DFT results

[DFT (r2SCAN)] Ca-Mg-Ni compound CaMg3Ni2 (P6/mmm, #191): absorption of a small sphere in water (400 to 700 nm) = 19 μm²/μm³, absorption of a small sphere in water (700 to 1350 nm) = 6.0 μm²/μm³